Formula; Symmetry; System; Functional; Remark; Formation energy [eV per atom]; experiment
hafnium monosulfide; P6₃/mmc, No. 194; -; RPA@PBEsol; doubtful: it includes the strain energy of another functional's geometry; -1.53; -
Hf₃Os₂AgBi; I4/mmm, No. 139; -; DFT-r2SCAN; -; -0.47; -
Ti₃CN₂; Immm, No. 71; -; PET-OMat-S (machine-learned potential); -; -1.51; -
tungsten(IV) oxide; P2₁/c, No. 14; -; rSCAN; doubtful: it includes the strain energy of another functional's geometry; -1.83; formation enthalpy = -134 kcal/mol, or -1.94 eV/atom
ordered In₀.₅Al₀.₅Se; I4/mcm, No. 140; -; r2SCAN+rVV10; -; -0.83; -
ordered BiTe₀.₅S₀.₅; R3m, No. 160; -; DFT-HSE06; -; 0.00; -
LiBiAl₆V₈O₃₂; R3, No. 146; -; r2SCAN+rVV10; -; -2.54; -
HfPd₂Al; P6₃/mmc, No. 194; -; PET-OMAD-S (machine-learned potential); -; -0.85; -
Sc₅GeTe₄; I4/m, No. 87; -; DFT-r2SCAN; -; -1.27; -
Cs5Hg19; I4/m; -; DFT-PBEsol; -; -0.23; -
Zr₂HgSn; P4/mmm, No. 123; -; DFT-r2SCAN; -; -0.34; -
(Al₀.₈₇₅Sc₀.₁₂₅)₂O₃; R3̄c, No. 167; randomly mixed alloy; DFT-r2SCAN; -; -3.33; -
HfMoSi; Pnma; -; DFT-r2SCAN; -; -0.75; -
Ti₂MoVN₄; P3m1, No. 156; -; DFT-r2SCAN; -; -1.26; -
Y2Co2CPb2; C2/m; -; PET-OMat-S (machine-learned potential); -; -0.28; -
Na2ZnI4; Pnma; -; r2SCAN+rVV10; -; -1.12; -